Calculated properties

K3Pd7B2 [R-3m, #166] | r2SCAN | net magnetization 0.00 μB per atom
Cs5Al2F11 [P4/mmm, #123] | r2SCAN | net magnetization 0.00 μB per atom
Lu5YCr2O12 [P1, #1] | PBEsol | net magnetization 0.00 μB per atom
BaAuBi [P-6m2] | r2SCAN+rVV10 | net magnetization 0.00 μB per atom
VBO4 [C2221, #20] | r2SCAN | net magnetization 0.00 μB per atom
KTcO2F [P4/mmm, #123] | r2SCAN+rVV10 | net magnetization 0.00 μB per atom
Li2PtTe [Cmcm, #63] | r2SCAN+rVV10 | net magnetization 0.00 μB per atom
Mo2O3 [Ia-3, #206] | r2SCAN+U | net magnetization 0.00 μB per atom
La2Fe2As3 [P2/c, #13] | r2SCAN | net magnetization 0.00 μB per atom
Sc3Ni2As3 [Imm2, #44] | r2SCAN+rVV10 | net magnetization 0.00 μB per atom
KP2N3F2 [Pmn21, #31] | r2SCAN | net magnetization 0.00 μB per atom
NaAgCrF6 [C2/c, #15] | r2SCAN+U | net magnetization 0.22 μB per atom
CuScS2 [P3m1, #156] | r2SCAN+rVV10 | net magnetization 0.00 μB per atom
Cs3Ge3SbCl12 [R3m, #160] | r2SCAN+rVV10 | net magnetization 0.00 μB per atom
CuNi3O4 [Pm-3m, #221] | r2SCAN | net magnetization 0.00 μB per atom
CsSmSe2 [R-3m, #166] | r2SCAN (remark: 4f moments left out) | net magnetization 0.00 μB per atom
CsSbAsF7 [P21, #4] | r2SCAN+D3 | net magnetization 0.00 μB per atom
La3MgSb5 [P63/mcm] | r2SCAN+rVV10 | net magnetization 0.00 μB per atom
TlBH4 [Pnma, #62] | r2SCAN | net magnetization 0.00 μB per atom
K2ThO3 [C2/c, #15] | r2SCAN | net magnetization 0.00 μB per atom
KBrCl4 [P-1] | r2SCAN | net magnetization 0.00 μB per atom
BaMnON [Cmcm] | r2SCAN | net magnetization 0.00 μB per atom
NiAs-type CrTe | r2SCAN | net magnetization 2.00 μB per atom; vs observed: saturation moment per atom 1.2 μB
ScSiH [Cmcm, #63] | r2SCAN | net magnetization 0.00 μB per atom
Na2BaPbS4 [I-42m, #121] | r2SCAN+rVV10 | net magnetization 0.00 μB per atom
RbKI2Br4 [P2/m, #10] | r2SCAN+rVV10 | net magnetization 0.00 μB per atom
Na2ZnSiO4 [Pc] | HSE06 | net magnetization 0.00 μB per atom
Rb2Pt3Te4 [P63/mmc, #194] | r2SCAN+rVV10 | net magnetization 0.00 μB per atom
MgB2C2 [I4/mcm, #140] | r2SCAN | net magnetization 0.00 μB per atom
Ir3ZnB2 [P6/mmm, #191] | r2SCAN | net magnetization 0.00 μB per atom
Tb2FeSi2 [C2/m, #12] | r2SCAN (remark: 4f moments left out) | net magnetization 0.00 μB per atom
K3Ni2F8 [Cmmm, #65] | r2SCAN+U | net magnetization 0.00 μB per atom